Computed values

Within r²SCAN, K2Pd3Te4 (space group Fmmm) is found to have a unit cell volume (36 atoms) of 1100 Å³ and a volume per atom of 30.55 Å³.
Au2SnTe (space group P21/m) was studied in r2SCAN+rVV10, where its unit cell volume equals 190.2 Å³, its number of atoms in the cell equals 8 and its volume per atom equals 23.77 Å³.
La4Pb2I (space group I-42d) was studied in PBE, where its unit cell volume (Z = 4) equals 957.0 Å³.
Within PET-OMAD-S (machine-learned potential), Cd3ZnS2Se2 (space group I4/mmm) is found to have a unit cell volume (16 atoms) of 322.4 Å³.
TaNb4SiB2 (space group I4/mcm) was studied in r²SCAN, where its unit cell volume (Z = 4) equals 453.4 Å³.
Within r²SCAN, V2CrW3Pt6 (space group C2/m) (remark: not the ground state; doubtful) is found to have a unit cell volume of 354.4 Å³ and a number of atoms in the cell of 24.
Within r²SCAN, MgHg3Se3Te (space group Amm2) is found to have a unit cell volume (16 atoms) of 484.4 Å³ and a volume per atom of 30.27 Å³.
MgZnPN3 (space group Cc) was studied in r2SCAN+rVV10, where its unit cell volume (24 atoms) equals 253.7 Å³ and its volume per atom equals 10.57 Å³.
Within GFN1-xTB (tight binding), SiGe7 (space group R3) is found to have a unit cell volume (hexagonal axes) of 529.3 Å³ and a number of atoms in the cell of 24.
Within r2SCAN+rVV10, Cs4B9Se9 (space group P-1) is found to have a unit cell volume (44 atoms) of 1148 Å³.
Within GFN1-xTB (tight binding), Al3BP4 (space group Amm2) is found to have a unit cell volume (16 atoms) of 306.1 Å³.
Within r2SCAN+U, LiCoP2O7 (space group P21) is found to have a unit cell volume of 254.1 Å³, a number of formula units Z of 2 and a volume per atom of 11.55 Å³.
germanium oxide (GeO2) (space group C2/c) was studied in HSE06, where its unit cell volume equals 509.0 Å³, its number of formula units Z equals 12 and its volume per atom equals 14.14 Å³.
ZrRhGa (space group Pnma) was studied in r²SCAN, where its unit cell volume (Z = 4) equals 203.6 Å³ and its volume per atom equals 16.97 Å³.
CuTiTeO5 (space group P-1) was studied in r2SCAN+rVV10, where its unit cell volume equals 198.4 Å³, its number of atoms in the cell equals 16 and its volume per atom equals 12.40 Å³.
PtInF6 (space group C2/m) was studied in optB88-vdW, where its unit cell volume (16 atoms) equals 228.6 Å³ and its volume per atom equals 14.29 Å³.
Within r²SCAN, Zr2MoB2 (space group P4/mbm) is found to have a unit cell volume (10 atoms) of 137.5 Å³.
Within mBEEF, niobium dioxide (NbO2) (space group I41/amd) is found to have a unit cell volume (12 atoms) of 140.8 Å³.
Sn2Ge3 (space group Imm2) was studied in SOGGA11, where its unit cell volume equals 549.9 Å³, its number of formula units Z equals 4 and its volume per atom equals 27.50 Å³.
CaMo2O4 (space group Fd-3m) was studied in r2SCAN+U, where its unit cell volume equals 764.4 Å³ and its number of atoms in the cell equals 56.
LiLa(CN2)2 (space group P21/m) was studied in r2SCAN+rVV10, where its unit cell volume equals 201.9 Å³ and its number of atoms in the cell equals 16.
Within r²SCAN, NbVPd4 (space group C2/m) is found to have a unit cell volume (Z = 2) of 181.0 Å³ and a volume per atom of 15.08 Å³.
InScB2N4 (space group I-42m) was studied in PBEsol, where its unit cell volume equals 153.8 Å³ and its number of formula units Z equals 2.
In2BP3O12 (space group P63/m) was studied in PBE, where its unit cell volume (Z = 2) equals 474.1 Å³.
Within r²SCAN, lithium antimonate (LiSbO3) (space group Pnna) is found to have a unit cell volume (20 atoms) of 216.6 Å³.
Within r²SCAN, ScNaTe2 (space group P-421m) is found to have a unit cell volume of 232.8 Å³ and a number of formula units Z of 2.
Within BEEF-vdW, gamma′-tetrairon nitride is found to have a unit cell volume (Z = 1) of 55.55 Å³.
Ni3ZnC (space group Pm-3m) was studied in r²SCAN, where its unit cell volume (5 atoms) equals 52.00 Å³ and its volume per atom equals 10.40 Å³.
Within CHGNet 0.3.0+D3(BJ) (machine-learned potential), K6Si2O7 (space group P21/c) is found to have a unit cell volume (Z = 2) of 511.0 Å³.
Bi2Te2S (space group R-3m) was studied in PBE+D3(BJ), where its unit cell volume (hexagonal axes, Z = 3) equals 459.1 Å³.
Cu3FePdO8 (space group Cm) was studied in r²SCAN, where its unit cell volume equals 281.6 Å³ and its number of formula units Z equals 2.
Within PET-OMAD-S (machine-learned potential), TaW2Ru (space group Pm) is found to have a unit cell volume of 62.33 Å³ and a number of formula units Z of 1.